{"compound": "cubic thallium manganese chloride", "method": "r²SCAN", "elastic modulus C66 [GPa]": 18.2}